## Sn2AsSe (space group I41/amd)
r2SCAN+rVV10 results
conventional cell volume (16 atoms): 400.5 Å³
volume per atom: 25.03 Å³

## Cu4Hg2SnGeS8 (space group Amm2)
DFT (PBEsol) results
conventional cell volume: 646.6 Å³
number of formula units Z: 2

## SrGe7N10 (space group Pc)
hybrid DFT (HSE06) results
conventional cell volume (Z = 2): 502.2 Å³

## Na2PdH4 (space group P4/mmm)
hybrid DFT (HSE06) results
conventional cell volume (Z = 1): 91.42 Å³

## Co2NbAl (space group P4/mmm)
DFT (r2SCAN) results
conventional cell volume: 52.92 Å³
number of atoms in the cell: 4
volume per atom: 13.23 Å³

## Sn2S3Se (space group P3m1)
PBE+D3(BJ) results
conventional cell volume (6 atoms): 139.7 Å³

## KTlO2 (space group R3m)
SOGGA results
conventional cell volume (hexagonal axes, Z = 3): 187.9 Å³

## ZrGe7 (space group Cmcm)
DFT (r2SCAN) results
conventional cell volume: 678.7 Å³
number of atoms in the cell: 32